Calculated properties

formula  space group  theory  total magnetic moment [μB per formula unit]
FrCmO2  P6_3/mmc  r²SCAN  0.00